When the 189Os Mössbauer spectrum of OsI2F6 (space group P-1) is calculated with r²SCAN+rVV10, the Os Mössbauer isomer shift with respect to the ¹⁸⁹Ir source is 0.19 mm/s.